Computed values

With HSE, we obtain for Hf7Mo [No. 123] a volume of the conventional unit cell (8 atoms) of 175.5 Å³ and a volume per atom of 21.93 Å³.
With HSE, we obtain for La2AcMnPO3Se [No. 129] a volume of the conventional unit cell of 365.6 Å³, a number of atoms in the cell of 18 and a volume per atom of 20.31 Å³.
Calculations on LaPtGe3 [No. 107] with GGA-PBEsol yield a volume of the conventional unit cell (Z = 2) of 198.6 Å³.
With HSE, we obtain for SiPt [No. 221] a volume of the conventional unit cell (Z = 1) of 28.37 Å³.
Calculations on Ba3Zn2 [No. 164] with WC yield a volume of the conventional unit cell (Z = 1) of 165.0 Å³.
With r²SCAN, we obtain for ordered SrSn0.25Si0.75 [No. 25] a volume of the conventional unit cell of 236.2 Å³ and a number of atoms in the cell of 8.
With SevenNet-l3i5 (machine-learned potential), we obtain for SrGa2Al2 [C2/m] a volume of the conventional unit cell (Z = 4) of 441.1 Å³ and a volume per atom of 22.06 Å³.
With HSE, we obtain for FrRb2TaTe4 [No. 121] a volume of the conventional unit cell (16 atoms) of 753.3 Å³.
With SCAN, we obtain for LaAuSb2 [P4/nmm] a volume of the conventional unit cell of 207.6 Å³ and a number of formula units Z of 2.
With r²SCAN, we obtain for β-uranium disilicide a volume of the conventional unit cell of 55.35 Å³ and a number of formula units Z of 1.
With r2SCAN+rVV10, we obtain for GeSiB5 [C2] a volume of the conventional unit cell (28 atoms) of 303.0 Å³.
With r²SCAN, we obtain for Ge2Sn2Si3C [No. 38] a volume of the conventional unit cell of 343.9 Å³ and a number of formula units Z of 2.
With r²SCAN, we obtain for V3MoO6 [No. 146] a volume of the conventional unit cell (hexagonal axes, Z = 3) of 308.4 Å³ and a volume per atom of 10.28 Å³.
With r2SCAN+rVV10, we obtain for V2WSe6 [No. 12] a volume of the conventional unit cell of 373.9 Å³ and a number of formula units Z of 2.
With MS0, we obtain for Sr2FeTaO6 [Fm-3m] a volume of the conventional unit cell of 506.0 Å³, a number of formula units Z of 4 and a volume per atom of 12.65 Å³.
With GGA-PBEsol, we obtain for Si2GeSb4 [No. 11] a volume of the conventional unit cell (Z = 2) of 440.2 Å³.
With GGA-PBE, we obtain for TlSbS3 [No. 62] a volume of the conventional unit cell of 516.9 Å³ and a number of atoms in the cell of 20.
Calculations on perovskite caesium calcium hydride [No. 221] with vdW-DF yield a volume of the conventional unit cell of 102.8 Å³, a number of atoms in the cell of 5 and a volume per atom of 20.55 Å³.
With r²SCAN, we obtain for Zr2AgGa3 [No. 8] a volume of the conventional unit cell (Z = 2) of 214.6 Å³.
Calculations on PtNiCu6 [No. 123] with GGA-PBE yield a volume of the conventional unit cell of 98.63 Å³, a number of atoms in the cell of 8 and a volume per atom of 12.33 Å³.
Calculations on C2H8FN4O4P [No. 9] with r2SCAN+D3(BJ) yield a volume of the conventional unit cell (Z = 4) of 726.3 Å³.
Calculations on AgCuNiSn [No. 47] with GGA-PBEsol yield a volume of the conventional unit cell (4 atoms) of 58.71 Å³.
With HSEsol, we obtain for Ca2IrZnC [No. 123] a volume of the conventional unit cell (5 atoms) of 97.46 Å³.
Calculations on W2Mo2S3Te5 [No. 6] with rev-vdW-DF2 yield a volume of the conventional unit cell of 269.7 Å³ and a number of atoms in the cell of 12.